Computed values

## HfTaAl$_{2}$ (P4/mmm)
PET-OMat-S (machine-learned potential) results
cell volume V: 70.72 Å³
number of formula units Z: 1

## Mg2CdZnO4 (Cm)
r²SCAN results
cell volume V: 205.6 Å³
number of formula units Z: 2

## VPdGa (Amm2)
GGA-PBE results
cell volume V: 267.8 Å³
number of atoms in the cell: 18

## Ta$_{3}$Te$_{2}$ (I4/mmm)
vdW-DF-cx results
cell volume V: 218.9 Å³
number of formula units Z: 2
volume per atom: 21.89 Å³

## Ni$_{8}$Al$_{2}$O$_{11}$ (P$\bar{3}$m1)
r²SCAN+U results
cell volume V: 201.0 Å³
number of formula units Z: 1

## CoAlY (Pnma)
GGA-PBEsol results
cell volume V (12 atoms): 208.7 Å³

## MgZnSiO$_{4}$ (Imma)
rigid-ion Morse (force field) results
cell volume V: 266.8 Å³
number of atoms in the cell: 28

## TaAgNi$_{2}$ (I4/mmm)
rMS-RPBEl results
cell volume V: 109.0 Å³
number of formula units Z: 2
volume per atom: 13.63 Å³

## PtNiSi (F-43m)
GGA-PBEsol results
cell volume V (12 atoms): 164.4 Å³

## CoAgNi$_{6}$ (P2/m)
HSE results
remark: doubtful: the cell isn't fully relaxed
cell volume V (Z = 1): 98.15 Å³

## CaBi (C2/m)
r²SCAN results
cell volume V: 257.4 Å³
number of formula units Z: 4
volume per atom: 32.17 Å³

## CaFeF$_{5}$ (P2$_{1}$/c)
PBE+U results
cell volume V (Z = 4): 413.3 Å³
volume per atom: 14.76 Å³

## ordered Ga$_{0.25}$Al$_{0.75}$P$_{0.75}$Sb$_{0.25}$ (P3m1)
HSE results
cell volume V (8 atoms): 179.9 Å³

## rock-salt CdS (Fm-3m)
CHGNet 0.3.0 (machine-learned potential) results
cell volume V (Z = 4): 166.7 Å³

## Zn$_{6}$Te$_{5}$S (Cm)
r²SCAN+D3(BJ) results
cell volume V: 642.9 Å³
number of atoms in the cell: 24

## Co$_{3}$Pt$_{4}$Ni (I4/mmm)
EAM (force field) results
cell volume V (Z = 2): 205.0 Å³